DFT results

Task: estimate the r²SCAN0 result for cubic TiRu2Ge (Fm-3m).
Answer: calculated band gap E_g 1.45 eV

Q: What does r²SCAN+rVV10 give for orthorhombic Pa2K2Se5 (Cmce)?
A: The hull distance is 1 meV/atom, the cohesion energy is 4.88 eV/atom, the mass per unit volume is 6.25 g/cm^3 and the ΔH_f (incl. SOC) is -1.657 eV/atom.

Task: estimate the r²SCANh result for szomolnokite (FeSO4·H2O).
Answer: isotropic shear modulus 25.4 GPa, polycrystalline elastic modulus E 65.5 GPa, Poisson's ratio (polycrystalline average) 0.291, C11 128 GPa, C12 60.6 GPa and C13 35.2 GPa

Task: estimate the hybrid DFT (HSE06) result for the Mg_C-S_C associate in diamond (carbon).
Answer: pair binding energy (E_F at the VBM, positive if bound) 1.15 eV, pair binding energy (E_F at midgap, positive if bound) 5.66 eV, pair binding energy (E_F at the CBM, positive if bound) 1.77 eV and pair binding energy (neutral defects, positive if bound) 7.33 eV

Q: What does PBEsol+D3(BJ) give for hexagonal ordered GaTe0.5S0.5 (P6_3mc)?
A: The effective mass of electrons is 0.12 m_0.

Q: What does DFT (r2SCAN) give for hexagonal AgPdZr (P6_3/mmc)?
A: The ρλ along the worst axis is 17.4 ×10⁻¹⁶ Ω m².

Q: What does hybrid DFT (HSE06) give for triclinic Mn2BiCl8 (P-1)?
A: The calculated band gap E_g is 0.44 eV.

Task: estimate the r²SCAN+rVV10 shifted to the HSE06 gap result for tetragonal PuCs2I5Cl (I4mm).
Answer: n_∞ 2.14, high-frequency dielectric constant ε_∞ 4.60, 589 nm refractive index 1.73, zero-frequency electronic birefringence Δn(0) 0.048, birefringence value (Δn) at λ = 589 nm 0.277 and energy at which direct absorption first reaches 1 per micrometre 1.51 eV